IrZn3 (P6_3/mmc, #194) | r2SCAN | crystal density: 11.84 g/cc | cohesion energy: 3.12 eV/atom | electronic DOS g(EF): 0.34 per eV per atom
LaWC (P4/nmm, #129) | PBE | crystal density: 9.11 g/cc | formation energy with respect to competing phases: 345 meV atom⁻¹ | cohesion energy: 6.64 eV/atom | electronic DOS g(EF): 0.69 per eV per atom
FeCr2Br6 (Pnnm, #58) | r2SCAN+U+rVV10 | crystal density: 4.50 g/cc
MgIn2S4 (Fd-3m, #227) | PBE | crystal density: 3.93 g/cc | formation energy with respect to competing phases: 11 meV atom⁻¹ | cohesion energy: 3.45 eV/atom; vs observed: density 4.132 g/cm³ (spinel, X-ray density)
ordered Mg0.5Hg0.5I (P-3m1, #164) | r2SCAN+rVV10 | crystal density: 5.62 g/cc | formation energy with respect to competing phases: 87 meV atom⁻¹ | cohesion energy: 2.20 eV/atom
BaHgBi (P6_3/mmc, #194) | r2SCAN | crystal density: 8.45 g/cc | cohesion energy: 2.32 eV/atom | electronic DOS g(EF): 0.43 per eV per atom
MnFeAl4 (F222, #22) | r2SCAN | crystal density: 4.42 g/cc | cohesion energy: 3.90 eV/atom | electronic DOS g(EF): 0.335 per eV per atom
Y2CuAl3 (P3m1) | LDA | crystal density: 4.58 g/cc | electronic DOS g(EF): 0.41 per eV per atom
YTa4Se4S4 (F-43m, #216) | PBE | crystal density: 6.91 g/cc | formation energy with respect to competing phases: 150 meV atom⁻¹ | cohesion energy: 5.58 eV/atom | electronic DOS g(EF): 0.82 per eV per atom
NiAs-type MgS (P6_3/mmc, #194) | r2SCAN | crystal density: 2.64 g/cc | formation energy with respect to competing phases: 32 meV atom⁻¹; vs observed: MgS (Fm-3m): density 2.66 g/cm³ (calculated from X-ray cell)
Li2MgTiO4 (I-4m2, #119) | r2SCAN | crystal density: 3.51 g/cc | formation energy with respect to competing phases: 28 meV atom⁻¹ | cohesion energy: 5.48 eV/atom
Hg3CdO4 (C2/m) | r2SCAN+rVV10 | crystal density: 10.31 g/cc | formation energy with respect to competing phases: 27 meV atom⁻¹ | cohesion energy: 2.51 eV/atom
BaCo2Si2 (I4/mmm, #139) | r2SCAN | crystal density: 5.53 g/cc | formation energy with respect to competing phases: 24 meV atom⁻¹ | cohesion energy: 4.57 eV/atom | electronic DOS g(EF): 0.29 per eV per atom
YAuZn (Pnma, #62) | PBEsol | crystal density: 9.86 g/cc | electronic DOS g(EF): 0.62 per eV per atom
Cr2F5 (C2/c, #15) | r2SCAN+U | crystal density: 3.70 g/cc | formation energy with respect to competing phases: 10 meV atom⁻¹
TiRh5Ir4 (P4/mmm, #123) | r2SCAN | crystal density: 15.79 g/cc | formation energy with respect to competing phases: 12 meV atom⁻¹ | cohesion energy: 6.35 eV/atom | electronic DOS g(EF): 0.98 per eV per atom
Fe2O3 (Pnnm, #58) | r2SCAN+U | crystal density: 4.09 g/cc | formation energy with respect to competing phases: 120 meV atom⁻¹; vs observed: Fe2O3 (hematite, R-3c): density 5.12 g/cm³
Li2NiAt6 (P-31m) | r2SCAN | crystal density: 6.74 g/cc | formation energy with respect to competing phases: 112 meV atom⁻¹
CsAsF6 (R-3, #148) | r2SCAN | crystal density: 3.94 g/cc | formation energy with respect to competing phases: -290 meV atom⁻¹ | cohesion energy: 3.77 eV/atom
Li2C12ICl (P3, #143) | r2SCAN+rVV10 | crystal density: 2.50 g/cc | formation energy with respect to competing phases: 29 meV atom⁻¹ | cohesion energy: 6.56 eV/atom
Sr2SbI (Fd-3m, #227) | r2SCAN+rVV10 | crystal density: 4.47 g/cc | cohesion energy: 3.61 eV/atom
Gd6FeSb2 (P-62m) | PBE | crystal density: 8.20 g/cc | formation energy with respect to competing phases: 3 meV atom⁻¹ | cohesion energy: 4.18 eV/atom | electronic DOS g(EF): 1.28 per eV per atom
Si2O3(OH)2 (C2, #5) | r2SCAN+rVV10 | crystal density: 2.22 g/cc | formation energy with respect to competing phases: 30 meV atom⁻¹ | cohesion energy: 5.53 eV/atom; vs observed: Si2O3(OH)2 (monoclinic, P2/c): density 2060 kg/m³
Li2MoN2 (P-3m1, #164) | HSE06 | crystal density: 5.26 g/cc